V6PtGe (space group Pm-3) by r2SCAN -> density of states at the Fermi level with spin-orbit coupling 1.08 per eV per atom
VWCN (space group P3m1) by PBEsol -> elastic stiffness c13 150.1 GPa, elastic stiffness c33 907.2 GPa, elastic stiffness c44 272.2 GPa, Drude ħω_p (rms average over x, y and z) 2.129 eV, in-plane Drude plasma frequency 2.199 eV, ħω_p,c 1.981 eV
tetragonal CuAl2(110) covered by cubic ZrRu(110) by r2SCAN+rVV10 -> work of separation 3.46 J m⁻², shortest distance across the interface 2.55 Å, work function of ZrRu minus that of CuAl2 -0.36 eV
Sr2BiPtO6 (space group C2/m) by r2SCAN -> magnetic transition temperature from mean-field theory (MFT) 95 K, Curie-Weiss temperature θCW -97 K, bandwidth of spin-wave excitations 50 meV, maximum spin-wave velocity 41 km s⁻¹
gadolinium tungstate (space group C2/c) by r2SCAN -> Gd-site Vzz -4.36 ×10²¹ V/m², η of the EFG at Gd 0.38, magnitude of the Gd quadrupole coupling constant 134 MHz, position of the highest-frequency peak in the gadolinium NQR spectrum 68.5 MHz
HfZr2Ni4Bi2Sb2 (space group I-42m) by r2SCAN -> average volume of hafnium atoms by Bader partitioning 15.2 Å^3, average volume of zirconium atoms by Bader partitioning 14.7 Å^3, average volume of nickel atoms by Bader partitioning 16.7 Å^3, average volume of bismuth atoms by Bader partitioning 30.8 Å^3, average volume of antimony atoms by Bader partitioning 27.3 Å^3
Sc2Ti6WN9 (space group R3m) by r2SCAN -> G 182 GPa, E 449 GPa
LiBiMgBr6 (space group P-31c) by r2SCAN+rVV10 -> average volume of lithium atoms by Bader partitioning 4.2 Å^3, average volume of bismuth atoms by Bader partitioning 21.8 Å^3, average volume of magnesium atoms by Bader partitioning 5.9 Å^3, average volume of bromine atoms by Bader partitioning 37.1 Å^3
Rb2NaZnF6 (space group Fm-3m) by r2SCAN (remark: doubtful: the average over energy may be far from the value at the Fermi level itself, and can even change the other way) -> D(E) averaged from about 0.2 eV below to about 0.2 eV above EF 0.857 states/eV per atom
rhombohedral Bi2Te3(0001) covered by orthorhombic Nb2B3(010) by r2SCAN+rVV10 (remark: this method failed a lab check: work of separation) -> work of separation 2.16 J m⁻²
ZrMnAl (space group Imma) by r2SCAN -> site magnetic moment (max.) 3.42 μ_B, saturation magnetisation μ_0M_s 0.53 T, modulus of the electron spin polarization P(EF) 25 %, magnetic energy difference ΔE = E_other − EFM (lowest-energy other order) 8 meV per magnetic atom
LaNbS4 (space group I41/a) by LDA -> E_f -1.4 eV per atom
RbEuCl3 (space group Pnma) by r2SCAN+rVV10 -> saturation magnetisation μ_0M_s 0.51 T
CoRh3Zn2 (space group P4/mmm) by r2SCAN -> DOS(EF) 0.46 per eV per atom
amorphous SnO2, interstitial H, mean over sites, Fermi level at the valence band's top, against H2 molecules by HSE06 (remark: this method failed its lab check; a learned potential made the glass; only 1 of 6 sites gave a value; the carrier often lies away from the defect) -> defect formation energy E_f in the -1 charge state 2.30 eV
Fe4PtNi3 (space group R3m), (11-20) surface, 3.8 Å film by r2SCAN (remark: doubtful: the cells may differ in a second way, such as a distortion that only some of them made, so their differences needn't come from the stated change) -> maximum atom-resolved spin moment 3.279 μ_B